Calculated properties

GGA-PBEsol gives Co$_5$IrNi$_3$ (No. 157) a cell volume (9 atoms) of 97.85 Å³.
r2SCAN+rVV10 gives Th$_2$N$_2$S (No. 164) a cell volume of 96.25 Å³, a number of formula units Z of 1 and a volume per atom of 19.25 Å³.
r2SCAN+rVV10 predicts that PtNi$_3$Se$_6$ (No. 146) has a unit cell volume (hexagonal axes) of 536.7 Å³, a number of atoms in the cell of 30 and a volume per atom of 17.89 Å³.
r²SCAN gives Sc$_2$GeSiO$_7$ (No. 8) a cell volume V (22 atoms) of 263.3 Å³.
r²SCAN gives CaPtBi (No. 186) a volume of the conventional unit cell of 143.9 Å³ and a number of formula units Z of 2.
GGA-PBEsol predicts that HfNiSi2 (Pmn21) has a unit cell volume (Z = 2) of 110.3 Å³.
r²SCAN predicts that LiBaP$_7$ (No. 160) has a conventional cell volume (hexagonal axes, Z = 3) of 737.1 Å³.
PET-MAD-S 1.6 (machine-learned potential) gives BaSrSi$_2$N$_4$ (No. 36) a conventional cell volume (32 atoms) of 465.0 Å³ and a volume per atom of 14.53 Å³.